AgGaTe2 (silver gallium telluride) [P-4m2], holes by r2SCAN+SOC (remark: The undoped crystal's own electrons and holes change the coefficient by 10 μV/K or more up to 10¹⁹ per cm³ at 300 K, up to 10¹⁹ at 600 K and up to 10²⁰ at 900 K, and the second set's often at heavier doping and lower temperature too. Those values, of which some even have their sign reversed, hang on the gap, and on giving electrons and holes the same relaxation time. r2SCAN usually makes a gap too narrow. HSE06 gives these bands a gap of 0.31 eV) -> thermoelectric power (TEP) at 600 K with doping of 1e+18 per cubic centimetre -89 uV/K, thermoelectric power (TEP) at 600 K with doping of 1e+19 per cubic centimetre 27 uV/K, thermoelectric power (TEP) at 600 K with doping of 1e+20 per cubic centimetre 172 uV/K, thermoelectric power (TEP) at 600 K with doping of 1e+21 per cubic centimetre 83 uV/K
Mg3ZnO4 [Cm], at 600 K by r2SCAN meta-GGA -> frequency at 50% cumulative lattice thermal conductivity 104 1/cm, frequency at 90% cumulative lattice thermal conductivity 295 1/cm
TiSi2-type Al2Ru by r2SCAN meta-GGA -> mean Bader basin volume V_Bader of Ru 28.3 Å3, mean Bader basin volume V_Bader of Al 6.4 Å3
Sc4RhCo2Hg [R-3m], -1.2% biaxial strain in the (0001) plane by HSE12 -> net spin moment 0.35 μB per atom
C10H18CaCl2N2O4 [P21/c] by r2SCAN+rVV10 -> mh* along b 11 m0, hole band mass in a direction inclined at 13° to [001] 11 m0
AlGa4As2Sb3 [Cm] by GGA-PBEsol -> calculated band gap 0.27 eV
In2Hf2C [R-3m] by HSE06 hybrid DFT -> calculated band gap 0.00 eV
YSc5N6 [C2/m], Mg on Y's site by r2SCAN with HSE06 band edges -> (0/1−) thermodynamic transition level above the valence band edge 0.00 eV, (0/1−) thermodynamic transition level below the conduction band edge 0.95 eV